Calculated properties

* Sr2ZnSbP (space group Cmc21): HSE06 calculated least direct gap 1.42 eV, calculated band gap with spin-orbit coupling 0.63 eV, calculated least direct gap with spin-orbit coupling 1.38 eV